{"compound": "ClScTe", "space_group": "No. 59", "method": "optPBE-vdW", "cell volume (6 atoms) [Å³]": 176.7}
{"compound": "CaTaNO2", "space_group": "P4mm", "method": "DFT (r2SCAN)", "unit cell volume (Z = 1) [Å³]": 67.11, "volume per atom [Å³]": 13.42}
{"compound": "FeNiY₅", "space_group": "No. 9", "method": "DFT (r2SCAN)", "unit cell volume [Å³]": 727.7, "number of atoms in the cell": 28, "volume per atom [Å³]": 25.99}
{"compound": "Al₄Pd₂Sc₃", "space_group": "No. 174", "method": "AM05", "volume of the unit cell (Z = 1) [Å³]": 157.7, "volume per atom [Å³]": 17.52}
{"compound": "AsMg₂P₃Si₂", "space_group": "No. 5", "method": "r2SCAN+D4", "cell volume V [Å³]": 339.8, "number of formula units Z": 2, "volume per atom [Å³]": 21.24}
{"compound": "Ag₂LiSi", "space_group": "No. 225", "method": "hybrid DFT (HSE06)", "unit cell volume [Å³]": 245.2, "number of atoms in the cell": 16}
{"compound": "GaO₆Pb₂V", "space_group": "No. 123", "method": "PET-MAD-S 1.6 (machine-learned potential)", "volume of the unit cell [Å³]": 117.1, "number of formula units Z": 1}
{"compound": "NaRe2O6", "space_group": "Fm-3m", "method": "DFT (r2SCAN)", "unit-cell volume (Z = 4) [Å³]": 436.0}